| crystal | space group | system | method | median free path (heat carriers) [nm] | median speed (heat carriers) [km/s] | median lifetime (heat carriers) [ps] |
|---|---|---|---|---|---|---|
| MgCo2(PO4)2 | No. 14 | 300 K | r2SCAN+U | 22 | 2.9 | 7.1 |
| GdMoO4F | No. 14 | 300 K | r²SCAN | 23 | 2.4 | 7.7 |
| MgSn(PO4)2 | No. 12 | 300 K | r²SCAN | 28 | 3.5 | 8.2 |
| double perovskite Ba2NiMoO6 | - | 300 K | r2SCAN+U | 32 | 3.0 | 10 |
| SrCaZnSbAs | No. 36 | 300 K | r2SCAN+rVV10 | 27 | 2.2 | 11 |
| In2CrTeO8 | Cmmm | at 600 K | r²SCAN | 23 | 3.6 | 5.6 |
| CaGeF | No. 166 | 600 K | r²SCAN | 9.4 | 2.8 | 3.0 |
| PdCr2O6 | No. 58 | 600 K | r2SCAN+U | 37 | 3.8 | 7.8 |
| Ba2PtH6 | No. 64 | 300 K | r²SCAN | 15 | 1.5 | 11 |
| Sr2FeNbO6 (strontium iron niobate) | No. 14 | 300 K | r2SCAN+U | 3.2 | 2.7 | 1.6 |
| Fe3O2(PO4)2 | No. 14 | 300 K | r2SCAN+U | 23 | 3.2 | 6.9 |
| CuIn5Se8 | F-43m | at 300 K | r2SCAN+rVV10 | 81 | 2.2 | 36 |